At the r2SCAN+rVV10 level, amorphous In2Ga2ZnO7 (remark: a learned potential made the glass) shows a vibrational entropy at 300 K of 2.59 k_B per atom and a zero-point energy of 63.9 meV/atom. According to r²SCAN, HfIrAl5 in P4/mmm, tetragonal has an energy above hull of 29 meV/atom, a cohesive energy of 5.12 eV/atom, a states at Fermi level of 0.32 per eV per atom, an unenhanced Sommerfeld coefficient of 5.32 mJ/(mol K²), a density of 7.14 g/cm³ and a formation energy with spin-orbit coupling of -0.618 eV/atom. At the PBEsol+DMFT level, Mo5Al2 in R-3m shows an electronic heat capacity coefficient γ of 12.341 mJ/(mol K²). According to r²SCAN, KPF6 in R-3 has a vibrational entropy (50 K) of 28.0 J/(mol K), a vibrational entropy (100 K) of 68.8 J/(mol K), a vibrational entropy (200 K) of 133.6 J/(mol K), a vibrational entropy (298 K) of 185.6 J/(mol K), a vibrational entropy (600 K) of 301.6 J/(mol K) and a vibrational entropy (1000 K) of 396.8 J/(mol K). According to r²SCAN, Sc2Mn3Ru in P6_3/mmc, hexagonal has an energy above hull of 3 meV/atom, a cohesive energy of 4.28 eV/atom, a states at Fermi level of 0.61 per eV per atom, an unenhanced Sommerfeld coefficient of 8.64 mJ/(mol K²) and a density of 6.05 g/cm³. According to PET-OMAD-S (machine-learned potential), BaSi2 in P4_332, cubic has a mean linear thermal expansion coefficient at 300 K of 12.08 10⁻⁶/K, a mean Grüneisen parameter at 300 K of 1.204, a heat capacity at constant pressure at 300 K of 69.63 J/(mol K) and an entropy at 298.15 K of 96.90 J/(mol K). Experiment gives BaSi2 (Pnma) a linear thermal expansion coefficient of 8.2 10⁻⁶/K (293 to 923 K). At the r²SCAN level, La3Ni in Cmcm, orthorhombic shows an energy above hull of 22 meV/atom, a cohesive energy of 4.26 eV/atom, a states at Fermi level of 1.28 per eV per atom, an unenhanced Sommerfeld coefficient of 12.04 mJ/(mol K²) and a density of 6.39 g/cm³. At the r²SCAN level, RhIr2Te6 in C2/m, monoclinic shows an energy above hull of 2 meV/atom, a cohesive energy of 4.09 eV/atom, a states at Fermi level of 0.21 per eV per atom, an unenhanced Sommerfeld coefficient of 4.41 mJ/(mol K²), a density of 9.53 g/cm³ and a formation energy with spin-orbit coupling of -0.370 eV/atom. At the a learned potential, harmonic, at constant volume, without any electrons' part, on a structure that the potential relaxed and DFT didn't level, Sc3Se4 in Cmmm, orthorhombic shows a harmonic heat capacity at 298 K by a learned potential of 163.8 J/(mol K). At the PBEsol+DMFT level, MoSnPt3Se10 in P3m1, trigonal shows an electronic heat capacity coefficient γ of 5.58 mJ/(mol K²). At the r²SCAN level, Ba6Ga3O in P21 shows an energy above hull of 62 meV/atom, a cohesive energy of 3.15 eV/atom, a states at Fermi level of 0.30 per eV per atom, an unenhanced Sommerfeld coefficient of 7.1 mJ/(mol K²) and a density of 4.46 g/cm³. At the r²SCAN level, Cs2S2O3·H2O in C2/m, monoclinic shows a vibrational entropy (50 K) of 51 J/(mol K), a vibrational entropy (100 K) of 115 J/(mol K), a vibrational entropy (200 K) of 205 J/(mol K), a vibrational entropy (298 K) of 269 J/(mol K), a vibrational entropy (600 K) of 403 J/(mol K) and a vibrational entropy (1000 K) of 514 J/(mol K).